We ran r2SCAN on ThBaK₂O₄ (P2/m) and found that its electron DOS effective mass is 0.58 m0, its N_c at room temperature is 1.1e+19 cm^-3, its energy separation to the next conduction band is 0.21 eV, its hole mass is 2.7 m0, its m_h* (DOS) is 4.6 m0 and its valence band effective density of states N_v at room temperature is 2.5e+20 cm^-3.